Q: What does r²SCAN+rVV10 give for tetragonal SbTe$_{4}$Th$_{5}$ (I4/m, No. 87)?
A: The conventional cell volume (Z = 2) is 627.2 Å³ and the volume per atom is 31.36 Å³.

Task: estimate the AM05 result for TiIrCuAl (F-43m).
Answer: unit cell volume 219.7 Å³ and number of formula units Z 4

Task: estimate the PET-MAD-S 1.6 (machine-learned potential) result for orthorhombic Ba$_{4}$SeTe$_{3}$ (Pmmm, No. 47).
Answer: conventional cell volume 334.4 Å³, number of formula units Z 1 and volume per atom 41.80 Å³

Task: estimate the r²SCAN+U result for Ba3CuSb2O9 (Cc).
Answer: unit cell volume (60 atoms) 843.0 Å³

Task: estimate the PET-MAD-S 1.6 (machine-learned potential) result for tetragonal Bi$_{2}$O$_{2}$S (I4/mmm, No. 139).
Answer: unit cell volume (10 atoms) 176.9 Å³

Task: estimate the DFT-PBEsol result for PtNiGeSi (P21).
Answer: unit cell volume (Z = 2) 110.6 Å³

Task: estimate the DFT (r2SCAN) result for La2Zn2BN3 (Immm).
Answer: unit cell volume (32 atoms) 523.8 Å³

Q: What does DFT (r2SCAN) give for monoclinic HNiO$_{5}$PRb$_{2}$ (Cc, No. 9)?
A: The volume of the unit cell is 640.4 Å³ and the number of formula units Z is 4.

Q: What does HSE06+D3(BJ) give for monoclinic Hf$_{3}$S$_{2}$SeTaTe$_{5}$ (Pm, No. 6)?
A: The unit cell volume is 299.9 Å³ and the number of atoms in the cell is 12.

Task: estimate the r²SCAN+SOC result for orthorhombic Se$_{5}$Te$_{3}$Y$_{4}$ (Fmm2, No. 42).
Answer: cell volume 1220 Å³, number of formula units Z 4 and volume per atom 25.42 Å³

Q: What does PET-OMat-S (machine-learned potential) give for tetragonal Ga$_{3}$NiRu$_{2}$ (P4/mmm, No. 123)?
A: The volume of the unit cell (6 atoms) is 80.69 Å³.

Q: What does hybrid DFT (HSE06) give for cubic N$_{2}$Zn$_{3}$ (Pn$\bar{3}$m, No. 224)?
A: The unit cell volume is 118.3 Å³ and the number of atoms in the cell is 10.